First-principles data

With r²SCAN with spin–orbit coupling, we obtain for cubic CuFe4Zr (space group F-43m) a mL(Zr) with spins along the a direction of -0.015 Bohr magnetons, a mL(Fe) with spins along the a direction of 0.036 Bohr magnetons and a mL(Cu) with spins along the a direction of 0.014 Bohr magnetons.
With r²SCAN with spin–orbit coupling, we obtain for orthorhombic Co2InSc2 (space group Cmmm) a Co orbital magnetic moment (spin quantization axis along b) of 0.057 Bohr magnetons and a cobalt orbital moment m_orb for S ∥ c of 0.052 Bohr magnetons.
With r²SCAN with spin–orbit coupling, we obtain for lacunar spinel GaS8V4 (space group F-43m) a mL(V) with spins along the a direction of -0.012 Bohr magnetons.
Calculations on TiCrMn (space group Imma) with r²SCAN with spin–orbit coupling yield a mL(Ti) with spins along the a direction of -0.003 Bohr magnetons and a mL(Cr) with spins along the a direction of -0.005 Bohr magnetons.
Calculations on monoclinic Co2Pd5Pt5 (space group C2/m) with r²SCAN with spin–orbit coupling yield a Co orbital magnetic moment (spin quantization axis along b) of 0.085 Bohr magnetons.
Calculations on cubic Fe4NbTa (space group F-43m) with r²SCAN with spin–orbit coupling yield a mL(Ta) with spins along the a direction of 0.016 Bohr magnetons, a mL(Nb) with spins along the a direction of -0.016 Bohr magnetons and a mL(Fe) with spins along the a direction of 0.045 Bohr magnetons.
Calculations on monoclinic CaF5Mn (space group C2/c) with r²SCAN with spin–orbit coupling yield a manganese orbital moment m_orb for S ∥ c of -0.026 Bohr magnetons and a Mn orbital magnetic moment (spin quantization axis along b) of -0.012 Bohr magnetons.
With r²SCAN with spin–orbit coupling, we obtain for orthorhombic Cr2Zr (space group Cmcm) a mL(Zr) with spins along the a direction of -0.006 Bohr magnetons and a zirconium orbital moment m_orb for S ∥ c of 0.000 Bohr magnetons.